Calculated properties

r2SCAN+rVV10 run on In2SnS (space group I-42d), 600 K finished: lattice thermal conductivity (a) = 1.9 W/(m K), lattice thermal conductivity (b) = 1.9 W/(m K), lattice thermal conductivity (c) = 1.8 W/(m K)